1. half-Heusler YPdSb: r²SCAN+rVV10 unit-cell volume 280.8 Å³, number of formula units Z 4, volume per atom 23.40 Å³
2. Si-I: rSCAN cell volume 160.6 Å³, number of atoms in the cell 8, volume per atom 20.07 Å³